Computed values

TiNb₂C₃ [P3̄m1], double counting: fixed, bands: r2scan, kelvin: 600
functional: r2SCAN+DMFT at 600 K with a fixed double counting
share of the density of states projected onto magnetic ions at the poorer gap edge in dynamical mean-field theory (0 if there is no gap or a wide band sets it): 0.00 %
electronic heat capacity coefficient by DMFT: 4.62 mJ/(mol K²)

GdMgNi₄ [F4̄3m]
functional: r2SCAN+DMFT at 600 K with a fixed double counting
share of the density of states projected onto magnetic ions at the poorer gap edge in dynamical mean-field theory (0 if there is no gap or a wide band sets it): 0.00 %
electronic heat capacity coefficient by DMFT: 12.48 mJ/(mol K²)

V₃Mn₂Fe [P3̄m1], double counting: fixed, bands: pbesol, kelvin: 600
functional: PBEsol+DMFT at 600 K with a fixed double counting
share of the density of states projected onto magnetic ions at the poorer gap edge in dynamical mean-field theory (0 if there is no gap or a wide band sets it): 0.00 %
electronic heat capacity coefficient by DMFT: 42 mJ/(mol K²)

GdCoGe [P4/nmm], double counting: fixed, bands: pbesol, kelvin: 600
functional: PBEsol+DMFT at 600 K with a fixed double counting
share of the density of states projected onto magnetic ions at the poorer gap edge in dynamical mean-field theory (0 if there is no gap or a wide band sets it): 0.00 %
electronic heat capacity coefficient by DMFT: 14.4 mJ/(mol K²)

Ti₄MnIn₂Al [P4/mmm], double counting: fixed, bands: r2scan, kelvin: 600
functional: r2SCAN+DMFT at 600 K with a fixed double counting
share of the density of states projected onto magnetic ions at the poorer gap edge in dynamical mean-field theory (0 if there is no gap or a wide band sets it): 0.00 %
electronic heat capacity coefficient by DMFT: 13.6 mJ/(mol K²)

Er₆MnBi₂ [P6̄2m]
functional: r2SCAN+DMFT at 600 K with a fixed double counting
remark: 4f levels left out
share of the density of states projected onto magnetic ions at the poorer gap edge in dynamical mean-field theory (0 if there is no gap or a wide band sets it): 0.00 %
electronic heat capacity coefficient by DMFT: 10.53 mJ/(mol K²)

La₃NiZn₃ [Imm2]
functional: PBEsol+DMFT at 600 K with a fixed double counting
share of the density of states projected onto magnetic ions at the poorer gap edge in dynamical mean-field theory (0 if there is no gap or a wide band sets it): 0.00 %
electronic heat capacity coefficient by DMFT: 14.42 mJ/(mol K²)

Ni₅CoS₈ [F4̄3m]
functional: PBEsol+DMFT at 600 K with a fixed double counting
share of the density of states projected onto magnetic ions at the poorer gap edge in dynamical mean-field theory (0 if there is no gap or a wide band sets it): 0.00 %
electronic heat capacity coefficient by DMFT: 24.1 mJ/(mol K²)

Ti₂CuSi₄ [Cmcm]
functional: r2SCAN+DMFT at 600 K with a fixed double counting
share of the density of states projected onto magnetic ions at the poorer gap edge in dynamical mean-field theory (0 if there is no gap or a wide band sets it): 0.00 %
electronic heat capacity coefficient by DMFT: 4.97 mJ/(mol K²)

FeGa₄Al [I4/mcm]
functional: r2SCAN+DMFT at 600 K with a fixed double counting
share of the density of states projected onto magnetic ions at the poorer gap edge in dynamical mean-field theory (0 if there is no gap or a wide band sets it): 0.00 %
electronic heat capacity coefficient by DMFT: 15.6 mJ/(mol K²)

hexagonal dinickel silicide (Ni2Si)
functional: PBEsol+DMFT at 600 K with a fixed double counting
share of the density of states projected onto magnetic ions at the poorer gap edge in dynamical mean-field theory (0 if there is no gap or a wide band sets it): 0.00 %
electronic heat capacity coefficient by DMFT: 4.98 mJ/(mol K²)

Ti₄MoC₄ [I4/m]
functional: PBEsol+DMFT at 600 K with a fixed double counting
share of the density of states projected onto magnetic ions at the poorer gap edge in dynamical mean-field theory (0 if there is no gap or a wide band sets it): 0.00 %
electronic heat capacity coefficient by DMFT: 10.53 mJ/(mol K²)

Hf₂NbIn [Fm3̄m], double counting: fixed, bands: pbesol, kelvin: 600
functional: PBEsol+DMFT at 600 K with a fixed double counting
share of the density of states projected onto magnetic ions at the poorer gap edge in dynamical mean-field theory (0 if there is no gap or a wide band sets it): 0.00 %
electronic heat capacity coefficient by DMFT: 8.44 mJ/(mol K²)

Co2Ni13 [P-1]
functional: r2SCAN+DMFT at 600 K with a fixed double counting
share of the density of states projected onto magnetic ions at the poorer gap edge in dynamical mean-field theory (0 if there is no gap or a wide band sets it): 0.00 %
electronic heat capacity coefficient by DMFT: 228 mJ/(mol K²)

Ti₄Ta₂C₅ [C2/m]
functional: r2SCAN+DMFT at 600 K with a fixed double counting
share of the density of states projected onto magnetic ions at the poorer gap edge in dynamical mean-field theory (0 if there is no gap or a wide band sets it): 0.00 %
electronic heat capacity coefficient by DMFT: 8.4 mJ/(mol K²)

Zr₃TaGa₂N₂ [P3m1]
functional: PBEsol+DMFT at 600 K with a fixed double counting
share of the density of states projected onto magnetic ions at the poorer gap edge in dynamical mean-field theory (0 if there is no gap or a wide band sets it): 0.00 %
electronic heat capacity coefficient by DMFT: 8.40 mJ/(mol K²)

FeGa₂Al₆ [P6̄2m]
functional: PBEsol+DMFT at 600 K with a fixed double counting
share of the density of states projected onto magnetic ions at the poorer gap edge in dynamical mean-field theory (0 if there is no gap or a wide band sets it): 0.00 %
electronic heat capacity coefficient by DMFT: 15.3 mJ/(mol K²)

Co2Si [Pnma]
functional: PBEsol+DMFT at 600 K with a fixed double counting
share of the density of states projected onto magnetic ions at the poorer gap edge in dynamical mean-field theory (0 if there is no gap or a wide band sets it): 0.00 %
electronic heat capacity coefficient by DMFT: 14.43 mJ/(mol K²)

AlTi₄N₃ [P6₃/mmc]
functional: r2SCAN+DMFT at 600 K with a fixed double counting
share of the density of states projected onto magnetic ions at the poorer gap edge in dynamical mean-field theory (0 if there is no gap or a wide band sets it): 0.00 %
electronic heat capacity coefficient by DMFT: 2.712 mJ/(mol K²)
experiment: Sommerfeld coefficient = 8.08 mJ/(mol K²)

Nb₄CoSi [P4/mcc]
functional: PBEsol+DMFT at 600 K with a fixed double counting
share of the density of states projected onto magnetic ions at the poorer gap edge in dynamical mean-field theory (0 if there is no gap or a wide band sets it): 0.00 %
electronic heat capacity coefficient by DMFT: 14.94 mJ/(mol K²)

Ti₁₂Mn₁₂C₅ [F4̄3m], double counting: fixed, bands: pbesol, kelvin: 600
functional: PBEsol+DMFT at 600 K with a fixed double counting
share of the density of states projected onto magnetic ions at the poorer gap edge in dynamical mean-field theory (0 if there is no gap or a wide band sets it): 0.00 %
electronic heat capacity coefficient by DMFT: 220 mJ/(mol K²)

V3Te2 [I4/mmm]
functional: r2SCAN+DMFT at 600 K with a fixed double counting
share of the density of states projected onto magnetic ions at the poorer gap edge in dynamical mean-field theory (0 if there is no gap or a wide band sets it): 0.00 %
electronic heat capacity coefficient by DMFT: 11.85 mJ/(mol K²)

Co13Ni2 [P-1]
functional: PBEsol+DMFT at 600 K with a fixed double counting
share of the density of states projected onto magnetic ions at the poorer gap edge in dynamical mean-field theory (0 if there is no gap or a wide band sets it): 0.00 %
electronic heat capacity coefficient by DMFT: 708 mJ/(mol K²)

V₆FeSn [Pm3̄], double counting: fixed, bands: r2scan, kelvin: 600
functional: r2SCAN+DMFT at 600 K with a fixed double counting
share of the density of states projected onto magnetic ions at the poorer gap edge in dynamical mean-field theory (0 if there is no gap or a wide band sets it): 0.00 %
electronic heat capacity coefficient by DMFT: 24.8 mJ/(mol K²)

Ti₅Mn₄ [R3̄], double counting: fixed, bands: pbesol, kelvin: 600
functional: PBEsol+DMFT at 600 K with a fixed double counting
share of the density of states projected onto magnetic ions at the poorer gap edge in dynamical mean-field theory (0 if there is no gap or a wide band sets it): 0.00 %
electronic heat capacity coefficient by DMFT: 47.7 mJ/(mol K²)

Ti₅Sn₃ [P6₃/mcm]
functional: r2SCAN+DMFT at 600 K with a fixed double counting
share of the density of states projected onto magnetic ions at the poorer gap edge in dynamical mean-field theory (0 if there is no gap or a wide band sets it): 0.00 %
electronic heat capacity coefficient by DMFT: 19.76 mJ/(mol K²)

Ti₃NiCu₂ [P3̄m1], double counting: fixed, bands: pbesol, kelvin: 600
functional: PBEsol+DMFT at 600 K with a fixed double counting
share of the density of states projected onto magnetic ions at the poorer gap edge in dynamical mean-field theory (0 if there is no gap or a wide band sets it): 0.00 %
electronic heat capacity coefficient by DMFT: 29.4 mJ/(mol K²)

Zr₃Fe₂CoSn₃ [P6̄2m], double counting: fixed, bands: pbesol, kelvin: 600
functional: PBEsol+DMFT at 600 K with a fixed double counting
share of the density of states projected onto magnetic ions at the poorer gap edge in dynamical mean-field theory (0 if there is no gap or a wide band sets it): 0.00 %
electronic heat capacity coefficient by DMFT: 29.7 mJ/(mol K²)

ScFeAl [Imma], double counting: fixed, bands: r2scan, kelvin: 600
functional: r2SCAN+DMFT at 600 K with a fixed double counting
share of the density of states projected onto magnetic ions at the poorer gap edge in dynamical mean-field theory (0 if there is no gap or a wide band sets it): 0.00 %
electronic heat capacity coefficient by DMFT: 16.8 mJ/(mol K²)

titanium(III) oxide (Ti2O3) [Ia3̄], double counting: following, bands: r2scan, kelvin: 600
functional: r2SCAN+DMFT at 600 K
share of the density of states projected onto magnetic ions at the poorer gap edge in dynamical mean-field theory (0 if there is no gap or a wide band sets it): 0.00 %
electronic heat capacity coefficient by DMFT: 77.0 mJ/(mol K²)

Hf4TiC5 [I4/m]
functional: PBEsol+DMFT at 600 K with a fixed double counting
share of the density of states projected onto magnetic ions at the poorer gap edge in dynamical mean-field theory (0 if there is no gap or a wide band sets it): 0.00 %
electronic heat capacity coefficient by DMFT: 3.2 mJ/(mol K²)

LiY12Co6 [Im-3]
functional: PBEsol+DMFT at 600 K with a fixed double counting
share of the density of states projected onto magnetic ions at the poorer gap edge in dynamical mean-field theory (0 if there is no gap or a wide band sets it): 0.00 %
electronic heat capacity coefficient by DMFT: 61.0 mJ/(mol K²)